Within r²SCAN with spin–orbit coupling, conduction electrons in anti-K2NiF4-type Ca4Sb2O is found to have a Seebeck coefficient at 900 K (doping 1e+18 per cm³) of -501 μV/K, a Seebeck coefficient at 900 K (doping 1e+19 per cm³) of -309 μV/K and a Seebeck coefficient at 900 K (doping 1e+20 per cm³) of -142 μV/K.